First-principles data

| crystal | symmetry | functional | ΔEf [eV atom⁻¹] |
|---|---|---|---|
| Rb2BeSiSe4 | Fddd | r2SCAN+rVV10 | -1.08 |
| Y8RuGa2 | C2/m | DFT-r2SCAN | -0.33 |
| KCa6O6(O2) | P4/nmm | r2SCAN+U | -2.78 |
| Y2Mg3Ag2 | C2/m | DFT-r2SCAN | -0.24 |